Computed values

When an In-on-Zn antisite defect in cubic spinel zinc indium sulfide is calculated with HSE06 hybrid DFT, the (+/0) defect level above the top of the valence band is 2.35 eV and the (+/0) defect level below the bottom of the conduction band is 0.01 eV. When monoclinic Ni₆CuAl₃ (space group P2₁/m) is calculated with r2SCAN meta-GGA, the E_f is -0.41 eV atom⁻¹. When Sb incorporated on the Ge sublattice in α-germanium nitride (site 6c at 0.08 0.51 0, in equilibrium with the phases into which the crystal would decompose) is calculated with r2SCAN with HSE06 band edges, the E_form (E_F at midgap) is 2.33 eV. We ran r2SCAN+U on Ruddlesden-Popper Sr₃Fe₂O₆ (at 300 K) and found that its phonon thermal conductivity along the a axis is 5.6 W/m-K, its κ_lat (b axis) is 5.6 W/m-K and its c-axis lattice thermal conductivity is 4.2 W/m-K. When LuFeO₃ orthoferrite (at 300 K) is calculated with r2SCAN+U, the median free path of the heat carriers is 44 nm, the median velocity of the phonons responsible for heat conduction is 2.9 km/s and the median lifetime of heat-carrying phonons is 13 ps. When monoclinic YAl₃O₆ (space group C2/c) is calculated with r2SCAN meta-GGA, the theoretical minimum direct band gap is 5.53 eV. We ran r2SCAN meta-GGA on tetragonal Mg₃Ga (space group I4/mmm) and found that its abs. cross section per particle volume (small sphere in water, 400–700 nm) is 6.1 μm²/μm³ and its abs. cross section per particle volume (small sphere in water, 700–1350 nm) is 1.9 μm²/μm³. We ran r2SCAN meta-GGA on triclinic Fe₃Al₂Si₃ (space group P-1) and found that its electron occupation of the 3d subshell per iron atom is 7.2, its occupied Fe 3d band centre relative to the VBM is -2.07 eV, its electron occupation of the 3p subshell per aluminum atom is 2.1, its occupied Al 3p band centre relative to the VBM is -4.89 eV, its electron occupation of the 3p subshell per silicon atom is 2.8 and its occupied Si 3p band centre relative to the VBM is -4.75 eV. When tetragonal CaMgZn₂O₄ (space group I-42m) is calculated with r2SCAN meta-GGA, the Ca-site V_zz is 1.92 ×10²¹ V/m², the asymmetry parameter of the electric field gradient at Ca is 0.00, the magnitude of e²qQ/h at the Ca site is 1.89 MHz, the highest Ca NQR frequency is 0.406 MHz, the Mg-site V_zz is -0.60 ×10²¹ V/m² and the asymmetry parameter of the electric field gradient at Mg is 0.00. We ran r2SCAN+U on orthorhombic CaMn₂O₄ (space group Pbcm) and found that its maximum local magnetic moment is 3.30 Bohr magnetons, its saturation magnetic polarisation J_s is 0.00 T and its ferromagnetic stabilization energy relative to the lowest competing magnetic order is -33 meV per magnetic atom. In the lab, it shows an ordered moment of 3.6 μB (orthorhombic, for Mn, 4.2 K). When hexagonal HfNiAl (space group P-62m) is calculated with r2SCAN meta-GGA, the reflectivity (450 nm) is 54 %, the reflectivity (550 nm) is 57 %, the reflectivity (633 nm) is 56 % and the reflectivity (650 nm) is 56 %. When orthorhombic K₂BrClF₈ (space group Immm) is calculated with r2SCAN meta-GGA, the m*_DOS (electrons) is 4.4 mₑ, the N_C (300 K) is 2.3e+20 cm⁻³, the ΔE to next CB is 0.02 eV, the hole effective mass m_h* is 4.6 mₑ, the m*_DOS,h is 5.3 mₑ and the hole effective density of states (Nv) at 300 K is 3.1e+20 cm⁻³. We ran r2SCAN+rVV10 on monoclinic SrCa₅Po₆ (space group C2/m) and found that its average Sr Bader charge is 1.44 e, its average Ca Bader charge is 1.46 e and its average Po Bader charge is -1.46 e. We ran r2SCAN shifted to the HSE06 gap on trigonal K₃Li(SeO₄)₂ (space group P-3m1) and found that its direct absorption edge (α = 1 μm⁻¹) is 6.79 eV, its theoretical blueshift of the absorption onset from the bandgap is 0.81 eV, its direct absorption edge (α = 10 μm⁻¹) is 7.07 eV, its α at 589 nm (direct transitions only) is 0.00 per μm and its maximum theoretical PV efficiency for a 0.5-micrometer-thick absorber (direct absorption only) is 0.0 %. We ran r2SCAN meta-GGA on tetragonal Zr₄FeAg (space group P4/mcc) and found that its Zr-site V_zz is 7.67 ×10²¹ V/m², its asymmetry parameter of the electric field gradient at Zr is 0.33, its magnitude of e²qQ/h at the Zr site is 32.6 MHz, its highest Zr NQR frequency is 9.59 MHz, its Fe-site V_zz is -3.33 ×10²¹ V/m² and its asymmetry parameter of the electric field gradient at Fe is 0.00. We ran DFT (PBEsol) on hexagonal vanadium monoselenide (space group P6₃/mmc) (remark: not the ground state; without LO-TO splitting) and found that its highest-frequency Γ mode without LO–TO splitting is 254 cm^-1. We ran r2SCAN+rVV10 on Sr3GeO (space group Pnma) and found that its closest Sr–O contact distance is 2.54 Å and its closest Sr–Ge contact distance is 3.18 Å. We ran r2SCAN with HSE06 band edges on N on O's site in Th2O(PO4)2 (space group Cmce) (site 16g at 0.17 0.18 0.42) and found that its (3+/2+) defect level below the bottom of the conduction band is 6.47 eV, its (0/-) defect level above the top of the valence band is 2.49 eV and its (0/-) defect level below the bottom of the conduction band is 4.46 eV. We ran HSE06 hybrid DFT on In2Al4As5Sb (space group P3m1) and found that its theoretical energy band gap is 1.15 eV. When Pt2IrO6 (space group C2/m) is calculated with r2SCAN meta-GGA, the maximum local magnetic moment is 0.36 Bohr magnetons, the saturation magnetic polarisation J_s is 0.00 T, the absolute spin polarisation at the Fermi level is 0.00 % and the ferromagnetic stabilization energy relative to the lowest competing magnetic order is -11 meV per magnetic atom. When TaCoRh2 (space group P4/mmm) is calculated with r2SCAN meta-GGA, the electron occupation of the 5d subshell per tantalum atom is 3.8, the mean energy of the filled tantalum 5d states measured from the Fermi level is -3.32 eV, the electron occupation of the 3d subshell per cobalt atom is 7.7, the mean energy of the filled cobalt 3d states measured from the Fermi level is -2.23 eV, the electron occupation of the 4d subshell per rhodium atom is 8.3 and the mean energy of the filled rhodium 4d states measured from the Fermi level is -3.05 eV. When tetragonal BaAu₂Zn₂ (space group P4/nmm) is calculated with r2SCAN meta-GGA, the Ba-site V_zz is -1.89 ×10²¹ V/m², the asymmetry parameter of the electric field gradient at Ba is 0.00, the magnitude of e²qQ/h at the Ba site is 10.8 MHz and the highest Ba NQR frequency is 5.38 MHz. When the CdMgS (Cd fraction 0.125)/ZnCdSe (Zn fraction 0.875) heterojunction (substrate: GaAs(001)) is calculated with HSE06 + spin-orbit coupling, the barrier height for electrons going from Cd₀.₁₂₅Mg₀.₈₇₅S to Zn₀.₈₇₅Cd₀.₁₂₅Se is -0.462 eV, the barrier height for holes going from Cd₀.₁₂₅Mg₀.₈₇₅S to Zn₀.₈₇₅Cd₀.₁₂₅Se is -1.448 eV, the theoretical band gap E_g of Cd₀.₁₂₅Mg₀.₈₇₅S is 4.050 eV and the theoretical band gap E_g of Zn₀.₈₇₅Cd₀.₁₂₅Se is 2.139 eV. When BaO(100)/Bi₂TeO₅(100) is calculated with r2SCAN+rVV10, the W_sep is 0.938 J/m^2, the minimum interfacial distance is 2.27 Å and the interface dipole Δ is -1.72 eV.